1. Hf6Co5Cu (space group Immm): DFT-r2SCAN ΔE_f -0.35 eV per atom